DFT results

We ran DFT (r2SCAN) on double perovskite NdO₆Sr₂Ta (evaluated at temperature T = 300 K) and found that its lattice contribution to the thermal conductivity is 2.3 W/m·K, its lattice thermal conductivity κ_pure of isotopically pure material is 2.3 W/m·K, its lattice thermal conductivity including grain-boundary scattering (100 nm grains) is 1.9 W/m·K, its lattice heat diffusivity is 0.99 mm²/s, its heat capacity at constant volume (Cv) is 2.32 MJ/(m³ K) and its Cv-weighted anharmonic phonon linewidth as % of frequency is 4.0.

We ran DFT (r2SCAN) on perovskite CaO₃Sn (evaluated at temperature T = 600 K) and found that its lattice contribution to the thermal conductivity is 3.5 W/m·K, its lattice thermal conductivity κ_pure of isotopically pure material is 3.5 W/m·K, its lattice thermal conductivity including grain-boundary scattering (100 nm grains) is 2.9 W/m·K, its lattice heat diffusivity is 1.1 mm²/s, its heat capacity at constant volume (Cv) is 3.13 MJ/(m³ K) and its Cv-weighted anharmonic phonon linewidth as % of frequency is 4.8.

We ran DFT (r2SCAN) on scheelite-type AsO₄Pr (evaluated at temperature T = 600 K) and found that its a-axis lattice thermal conductivity is 4.5 W/m·K, its lattice thermal conductivity along the b axis is 4.5 W/m·K and its phonon thermal conductivity parallel to c is 3.4 W/m·K.

When B₂Na₂O₁₀TeTm₂ [P2₁/c, #14] (evaluated at temperature T = 600 K) is calculated with DFT (r2SCAN), the a-axis lattice thermal conductivity is 1.7 W/m·K, the lattice thermal conductivity along the b axis is 1.7 W/m·K and the phonon thermal conductivity parallel to c is 2.4 W/m·K.